Computed values

Calculations on TiVFeRu (space group P4mm) with r2SCAN yield a unit cell volume (Z = 1) of 53.44 Å³. With r2SCAN+rVV10, we obtain for GeAsSe (space group P-3m1) a unit cell volume (6 atoms) of 136.9 Å³. With MACE-MPA-0 (machine-learned potential), we obtain for VNbN2 (space group P3m1) (remark: doubtful: it relaxed to a cell whose proportions differ from the given one's by over 8%) a unit cell volume of 47.45 Å³ and a number of formula units Z of 1. Calculations on Sr3V5O12 (space group Ia-3d) with r2SCAN+U yield a unit cell volume of 2061 Å³ and a number of formula units Z of 8. With PET-MAD-S 1.6 (machine-learned potential), we obtain for TiMoCN (space group R3m) a unit cell volume (hexagonal axes) of 120.2 Å³ and a number of atoms in the cell of 12. With HSE06, we obtain for Mg2La2Sb2O (space group I4/mmm) a unit cell volume (14 atoms) of 325.6 Å³. With PBE, we obtain for WTi2VSi4 (space group Pmm2) a unit cell volume of 115.8 Å³ and a number of atoms in the cell of 8. Calculations on Na2Ni3 (space group C2/m) with PET-OMat-S (machine-learned potential) yield a unit cell volume of 171.4 Å³ and a number of formula units Z of 2.